Simulation summary

Formula, Space group, Functional, Result
SnSc₆Ge₂Te₃, #12, DFT-r2SCAN, imaginary part of the dielectric constant due to interband transitions at 3 eV 12; imaginary part of the dielectric constant due to interband transitions at 5 eV 7.2
Ga₃RhSc₂, #194, DFT-r2SCAN, imaginary part of the dielectric constant due to interband transitions at 3 eV 13; imaginary part of the dielectric constant due to interband transitions at 5 eV 10
Ni₂ScLaSi₂, #164, DFT-r2SCAN, imaginary part of the dielectric constant due to interband transitions at 0.5 eV 26; imaginary part of the dielectric constant due to interband transitions at 0.75 eV 23; imaginary part of the dielectric constant due to interband transitions at 1 eV 21; imaginary part of the dielectric constant due to interband transitions at 1.25 eV 13; imaginary part of the dielectric constant due to interband transitions at 1.5 eV 15; imaginary part of the dielectric constant due to interband transitions at 2 eV 13
PtHf₂P, #11, DFT-r2SCAN, imaginary part of the dielectric constant due to interband transitions at 3 eV 12; imaginary part of the dielectric constant due to interband transitions at 5 eV 12
Zn₂CuIr, #139, DFT-r2SCAN, imaginary part of the dielectric constant due to interband transitions at 0.5 eV 26; imaginary part of the dielectric constant due to interband transitions at 0.75 eV 26; imaginary part of the dielectric constant due to interband transitions at 1 eV 24; imaginary part of the dielectric constant due to interband transitions at 1.25 eV 23; imaginary part of the dielectric constant due to interband transitions at 1.5 eV 24; imaginary part of the dielectric constant due to interband transitions at 2 eV 18
Ni4As, I4/m, DFT-r2SCAN, imaginary part of the dielectric constant due to interband transitions at 0.5 eV 79; imaginary part of the dielectric constant due to interband transitions at 0.75 eV 47; imaginary part of the dielectric constant due to interband transitions at 1 eV 35; imaginary part of the dielectric constant due to interband transitions at 1.25 eV 29; imaginary part of the dielectric constant due to interband transitions at 1.5 eV 23; imaginary part of the dielectric constant due to interband transitions at 2 eV 15
Y2Au2Al, P4/mbm, DFT-r2SCAN, imaginary part of the dielectric constant due to interband transitions at 0.5 eV 69; imaginary part of the dielectric constant due to interband transitions at 0.75 eV 46; imaginary part of the dielectric constant due to interband transitions at 1 eV 37; imaginary part of the dielectric constant due to interband transitions at 1.25 eV 28; imaginary part of the dielectric constant due to interband transitions at 1.5 eV 22; imaginary part of the dielectric constant due to interband transitions at 2 eV 11
SrLa2Ru, R3m, DFT-r2SCAN, imaginary part of the dielectric constant due to interband transitions at 0.5 eV 45; imaginary part of the dielectric constant due to interband transitions at 0.75 eV 36; imaginary part of the dielectric constant due to interband transitions at 1 eV 24; imaginary part of the dielectric constant due to interband transitions at 1.25 eV 23; imaginary part of the dielectric constant due to interband transitions at 1.5 eV 19; imaginary part of the dielectric constant due to interband transitions at 2 eV 18